Calculated properties

Co$_{2}$OF$_{3}$ (#12) by r²SCAN+U → mean-field ordering temperature 1090 K, Curie-Weiss temperature θ$_{CW}$ -251 K
Ba$_{3}$Tc$_{2}$O$_{9}$ (#166) by r2SCAN → mean-field ordering temperature 399 K, Curie-Weiss temperature θ$_{CW}$ 399 K, magnon bandwidth 429 meV
Y$_{2}$Ag$_{5}$F$_{12}$ (#12) by r2SCAN → mean-field ordering temperature 29 K, Curie-Weiss temperature θ$_{CW}$ -23 K
Ta$_{6}$Cr$_{5}$Ru (#71) by r2SCAN → mean-field ordering temperature 525 K, Curie-Weiss temperature θ$_{CW}$ 516 K
Sc5Mg2Co2Pd (P4/mbm) by r2SCAN → mean-field ordering temperature 302 K, Curie-Weiss temperature θ$_{CW}$ 266 K
In2UMoO8 (Cmmm) by r²SCAN+U → mean-field ordering temperature 36 K, Curie-Weiss temperature θ$_{CW}$ 3.9 K
Rb$_{2}$Cu$_{2}$MnCl$_{6}$ (#12) by r²SCAN+U+rVV10 → mean-field ordering temperature 12 K, Curie-Weiss temperature θ$_{CW}$ -21 K, magnon bandwidth 1.7 meV, maximum spin wave speed c$_{max}$ 1.3 km/s
K2CrP2S7 (C2/m) by r²SCAN+rVV10 → mean-field ordering temperature 35 K, Curie-Weiss temperature θ$_{CW}$ 18 K, magnon bandwidth 11 meV, maximum spin wave speed c$_{max}$ 2.0 km/s
LiTcF$_{5}$ (#15) by r2SCAN → mean-field ordering temperature 77 K, Curie-Weiss temperature θ$_{CW}$ -77 K, magnon bandwidth 13 meV, maximum spin wave speed c$_{max}$ 7.7 km/s
Cs8Ir3O8 (C2/m) by r2SCAN → mean-field ordering temperature 19 K, Curie-Weiss temperature θ$_{CW}$ 19 K, magnon bandwidth 19 meV
Sc$_{8}$PdZn$_{2}$ (#12) by r2SCAN → mean-field ordering temperature 81 K, Curie-Weiss temperature θ$_{CW}$ 81 K, magnon bandwidth 119 meV
vanadium(IV) fluoride (VF$_{4}$) (#65) by r²SCAN+U+rVV10 → mean-field ordering temperature 39 K, Curie-Weiss temperature θ$_{CW}$ 39 K, magnon bandwidth 43 meV